Simulation summary

Formula & Theory & Remark & Work function of the separated electrode [eV] & Rigid work of separation [J/m2] \\
\hline
Nb$_{3}$W deposited on a-ZrO$_{2}$ & DFT-r2SCAN & a learned potential made the glass & 3.91 & 3.43 \\
largely disordered BeW deposited on a-HfO$_{2}$, with 2 interfacial O atoms per nm² & DFT-r2SCAN & a learned potential made the glass & 4.608 & 2.544 \\